{"formula": "monoclinic WO2", "sg": "P2_1/c", "xc": "AM05", "cell volume [Å³]": 132.1, "number of formula units Z": 4}
{"formula": "Fe2O3", "sg": "C2/c", "xc": "r2SCAN+U+rVV10", "cell volume (Z = 8) [Å³]": 438.8}
{"formula": "LaC2", "sg": "Fm-3m", "xc": "rSCAN", "cell volume (Z = 4) [Å³]": 214.2}
{"formula": "Ti4Nb2Ge3C3", "sg": "C2/c", "xc": "r²SCAN", "cell volume (48 atoms) [Å³]": 652.3, "volume per atom [Å³]": 13.59}
{"formula": "CdGa4Bi4Se", "sg": "R3m", "xc": "PBEsol", "cell volume (hexagonal axes) [Å³]": 930.8, "number of atoms in the cell": 30}
{"formula": "TiCoCu2", "sg": "Pmmm", "xc": "MACE-MPA-0 (machine-learned potential)", "cell volume (4 atoms) [Å³]": 51.02}
{"formula": "K3InSb2", "sg": "Ibam", "xc": "r²SCAN", "cell volume [Å³]": 962.9, "number of atoms in the cell": 24}
{"formula": "SeOH2", "sg": "Pca2_1", "xc": "HSE06+D3", "cell volume [Å³]": 214.5, "number of formula units Z": 4}
{"formula": "C3S2", "sg": "Cmce", "xc": "r2SCAN+rVV10", "cell volume (20 atoms) [Å³]": 409.8}
{"formula": "NaLiSn4As4", "sg": "P2/m", "xc": "PBE", "cell volume [Å³]": 256.3, "number of formula units Z": 1, "volume per atom [Å³]": 25.63}
{"formula": "YS2", "sg": "P2_1/c", "xc": "r²SCAN", "cell volume (Z = 4) [Å³]": 242.5}
{"formula": "AuInGe2O6", "sg": "R3", "xc": "PBEsol", "cell volume (hexagonal axes, Z = 3) [Å³]": 323.8, "volume per atom [Å³]": 10.79}
{"formula": "C54 TiSi2", "xc": "PBEsol", "cell volume (Z = 8) [Å³]": 331.1}
{"formula": "Be2SSe", "sg": "P-4m2", "xc": "SCAN", "cell volume (4 atoms) [Å³]": 62.97}
{"formula": "Hf6In2N", "sg": "Fm-3m", "xc": "rMS-RPBEl", "cell volume [Å³]": 697.4, "number of atoms in the cell": 36, "volume per atom [Å³]": 19.37}
{"formula": "TaGe38Sb7I8", "sg": "R3", "xc": "HSEsol", "cell volume (hexagonal axes, Z = 3) [Å³]": 3799, "volume per atom [Å³]": 23.45}
{"formula": "Mg2TiMnO6", "sg": "P4/mmm", "xc": "LDA", "remark": "not the ground state", "cell volume [Å³]": 101.6, "number of atoms in the cell": 10}
{"formula": "Sc2NiIr", "sg": "Cmmm", "xc": "MACE-MPA-0 (machine-learned potential)", "cell volume [Å³]": 131.4, "number of formula units Z": 2, "volume per atom [Å³]": 16.43}
{"formula": "Hf4AlPb", "sg": "I422", "xc": "PBEsol", "cell volume [Å³]": 253.0, "number of formula units Z": 2, "volume per atom [Å³]": 21.08}
{"formula": "Sc6AlN7", "sg": "C2/m", "xc": "PBEsol", "cell volume (28 atoms) [Å³]": 302.1}
{"formula": "Ba6SSe3Te2", "sg": "C2/m", "xc": "SevenNet-l3i5 (machine-learned potential)", "cell volume (Z = 2) [Å³]": 932.1, "volume per atom [Å³]": 38.84}
{"formula": "ScPd2Ge2", "sg": "I4/mmm", "xc": "r²SCAN", "cell volume [Å³]": 172.3, "number of atoms in the cell": 10}
{"formula": "Sr2NbRuO6", "sg": "P4/mcc", "xc": "PBEsol", "cell volume [Å³]": 248.0, "number of atoms in the cell": 20, "volume per atom [Å³]": 12.40}
{"formula": "B2 NbRu", "xc": "RPBE", "cell volume [Å³]": 32.38, "number of formula units Z": 1, "volume per atom [Å³]": 16.19}
{"formula": "Mg2Al5", "sg": "I4/mmm", "xc": "MEAM (force field)", "cell volume [Å³]": 256.7, "number of atoms in the cell": 14}
{"formula": "liberite (Li2BeSiO4)", "xc": "r²SCAN", "cell volume (Z = 2) [Å³]": 141.0}
{"formula": "Ta2Si", "sg": "P4/nmm", "xc": "PBE", "cell volume [Å³]": 100.2, "number of atoms in the cell": 6, "volume per atom [Å³]": 16.70}
{"formula": "CaNi6Si4", "sg": "P-6m2", "xc": "r²SCAN", "cell volume [Å³]": 137.2, "number of atoms in the cell": 11, "volume per atom [Å³]": 12.47}
{"formula": "Mg3Zn2In", "sg": "P4/mmm", "xc": "OFR2", "cell volume (6 atoms) [Å³]": 112.2}
{"formula": "GeNb2O6", "sg": "Cc", "xc": "r²SCAN", "cell volume [Å³]": 458.3, "number of formula units Z": 4}
{"formula": "Ni4IrPt5", "sg": "P4/mmm", "xc": "r²SCAN", "cell volume [Å³]": 134.4, "number of atoms in the cell": 10}
{"formula": "CaMgGe", "sg": "P4/nmm", "xc": "HSE06", "cell volume (Z = 2) [Å³]": 142.9}